Ca$_{2}$GaGeP in P2$_{1}$/m by HSE06 with spin–orbit coupling => undoped thermopower S at 300 K with relaxation time inversely proportional to the DOS 561 μV/K, undoped thermopower S at 600 K with relaxation time inversely proportional to the DOS 301 μV/K, undoped thermopower S at 900 K with relaxation time inversely proportional to the DOS 210 μV/K
BaSi2 in P4332 by HSE06 with spin–orbit coupling => undoped thermopower S at 300 K with relaxation time inversely proportional to the DOS 583 μV/K, undoped thermopower S at 600 K with relaxation time inversely proportional to the DOS 318 μV/K, undoped thermopower S at 900 K with relaxation time inversely proportional to the DOS 233 μV/K
AgBSe2 in P-1 by HSE06 with spin–orbit coupling => undoped thermopower S at 900 K with relaxation time inversely proportional to the DOS -702 μV/K
CuGe$_{4}$Zr$_{2}$ in Cmcm by r²SCAN with spin–orbit coupling (remark: The undoped crystal's own electrons and holes change the coefficient by 10 μV/K or more up to 10²¹ per cm³ at 300 K, up to 10²¹ at 600 K and up to 10²¹ at 900 K, and the second set's often at heavier doping and lower temperature too. Those values hang on the overlap, and on giving electrons and holes the same relaxation time) => undoped thermopower S at 300 K with relaxation time inversely proportional to the DOS -12 μV/K
HgGeS in P3m1 by HSE06 with spin–orbit coupling => undoped thermopower S at 600 K with relaxation time inversely proportional to the DOS -752 μV/K, undoped thermopower S at 900 K with relaxation time inversely proportional to the DOS -513 μV/K
W3MoSe4S4 in P-6m2 by r²SCAN with spin–orbit coupling (remark: The undoped crystal's own electrons and holes change the coefficient by 10 μV/K or more up to 10¹⁹ per cm³ at 900 K, and the second set's often at heavier doping and lower temperature too. Those values hang on the gap, and on giving electrons and holes the same relaxation time. r2SCAN usually makes a gap too narrow. HSE06 gives these bands a gap of 0.95 eV) => undoped thermopower S at 600 K with relaxation time inversely proportional to the DOS 51 μV/K
Tl2HgSnTe4 in I-42m by HSE06 with spin–orbit coupling => undoped thermopower S at 300 K with relaxation time inversely proportional to the DOS -385 μV/K, undoped thermopower S at 600 K with relaxation time inversely proportional to the DOS -218 μV/K, undoped thermopower S at 900 K with relaxation time inversely proportional to the DOS -149 μV/K
Cu$_{2}$S$_{2}$SeSi in Imm2 by HSE06 with spin–orbit coupling => undoped thermopower S at 600 K with relaxation time inversely proportional to the DOS -704 μV/K, undoped thermopower S at 900 K with relaxation time inversely proportional to the DOS -473 μV/K
Cu$_{3}$O$_{4}$P in P-43m by HSE06 with spin–orbit coupling => undoped thermopower S at 600 K with relaxation time inversely proportional to the DOS -964 μV/K, undoped thermopower S at 900 K with relaxation time inversely proportional to the DOS -648 μV/K
Bi$_{2}$CuS$_{5}$Sc in Cmc2$_{1}$ by r²SCAN with spin–orbit coupling (remark: The undoped crystal's own electrons and holes change the coefficient by 10 μV/K or more up to 10¹⁸ per cm³ at 600 K and up to 10¹⁹ at 900 K, and the second set's often at heavier doping and lower temperature too. Those values, of which some even have their sign reversed, hang on the gap, and on giving electrons and holes the same relaxation time. r2SCAN usually makes a gap too narrow) => undoped thermopower S at 600 K with relaxation time inversely proportional to the DOS -401 μV/K, undoped thermopower S at 900 K with relaxation time inversely proportional to the DOS -239 μV/K
Ag$_{2}$AsCuO$_{4}$ in P1 by r²SCAN with spin–orbit coupling (remark: The undoped crystal's own electrons and holes change the coefficient by 10 μV/K or more up to 10¹⁸ per cm³ at 300 K, up to 10²⁰ at 600 K and up to 10²¹ at 900 K, and the second set's often at heavier doping and lower temperature too. Those values, of which some even have their sign reversed, hang on the gap, and on giving electrons and holes the same relaxation time. r2SCAN usually makes a gap too narrow. HSE06 gives these bands a gap of 1.07 eV) => undoped thermopower S at 300 K with relaxation time inversely proportional to the DOS -558 μV/K, undoped thermopower S at 600 K with relaxation time inversely proportional to the DOS -335 μV/K, undoped thermopower S at 900 K with relaxation time inversely proportional to the DOS -256 μV/K
half-Heusler PtSnTh by HSE06 with spin–orbit coupling => undoped thermopower S at 600 K with relaxation time inversely proportional to the DOS 162 μV/K, undoped thermopower S at 900 K with relaxation time inversely proportional to the DOS 38 μV/K